The (101) facet of AgCuZnGeS$_{4}$ [I$\bar{4}$, No. 82] was studied in r2SCAN meta-GGA, where its E$_{surf}$ equals 0.48 J/m2.